{"compound": "Zn3MgSeTe2S", "space_group": "#6", "method": "WC", "volume of the unit cell [Å³]": 201.6, "number of formula units Z": 1, "volume per atom [Å³]": 25.20}
{"compound": "HgAg2SiSe2Te2", "space_group": "#42", "method": "PET-OMAD-S (machine-learned potential)", "volume of the unit cell (Z = 4) [Å³]": 893.5}
{"compound": "In2S2Se", "space_group": "#44", "method": "r²SCAN", "volume of the unit cell (10 atoms) [Å³]": 277.6, "volume per atom [Å³]": 27.76}
{"compound": "Zn2VTi3", "space_group": "#65", "method": "r²SCAN", "volume of the unit cell (Z = 4) [Å³]": 373.2, "volume per atom [Å³]": 15.55}
{"compound": "Fe2Sr3O5", "space_group": "#71", "method": "SevenNet-l3i5 (machine-learned potential)", "volume of the unit cell [Å³]": 301.1, "number of formula units Z": 2, "volume per atom [Å³]": 15.05}
{"compound": "Ag3F8", "space_group": "#64", "method": "r²SCAN", "volume of the unit cell (44 atoms) [Å³]": 590.5, "volume per atom [Å³]": 13.42}
{"compound": "MoHfGe4", "space_group": "#12", "method": "PBEsol", "volume of the unit cell [Å³]": 193.3, "number of formula units Z": 2}
{"compound": "MgCdO2", "space_group": "#129", "method": "rev-vdW-DF2", "volume of the unit cell [Å³]": 108.2, "number of formula units Z": 2}
{"compound": "InZn3", "space_group": "#194", "method": "PBEsol", "volume of the unit cell [Å³]": 137.9, "number of atoms in the cell": 8}
{"compound": "In5CuY", "space_group": "#123", "method": "LDA", "volume of the unit cell [Å³]": 152.8, "number of formula units Z": 1}
{"compound": "Tc3C2", "space_group": "#166", "method": "r²SCAN", "volume of the unit cell (hexagonal axes) [Å³]": 160.5, "number of atoms in the cell": 15}
{"compound": "Chevrel-phase Mo6TlS8", "method": "r²SCAN", "volume of the unit cell (hexagonal axes) [Å³]": 880.6, "number of formula units Z": 3, "volume per atom [Å³]": 19.57}